DFT results

Crystal, Symmetry, Theory, Drude plasma frequency [eV], rms Fermi velocity ⟨v_F²⟩^(1/2) [×10⁵ m/s], Bulk resistivity × electron mean free path [×10⁻¹⁶ Ω m²], Lowest free-carrier plasma energy [eV], Plasma frequency along the direction where it is highest [eV], Product of resistivity and electron mean free path along the most favourable axis [×10⁻¹⁶ Ω m²]
Mg6In2N, No. 123, r²SCAN, 5.10, 8.07, 16.0, 4.78, 5.25, 15.5
PdPtCu4, No. 63, r²SCAN, 5.33, 6.66, 12.6, 5.00, 5.78, 10.8